Crystal	Space group	Functional	Result
VCo	Pm-3m	DFT (r2SCAN)	orbital-resolved DOS at EF for V 3d (eV⁻¹ per V atom) 0.60; orbital-resolved DOS at EF for Co 3d (eV⁻¹ per Co atom) 0.12
C16H18N4Na2O12V2	P-1	r²SCAN+rVV10	calculated E_gap 1.75 eV
Zr6C2N	P42/mnm	DFT (r2SCAN)	ρλ along the worst axis 15.6 ×10⁻¹⁶ Ω m²
Y2PtZn	P21/m	DFT (r2SCAN)	bulk modulus 82 GPa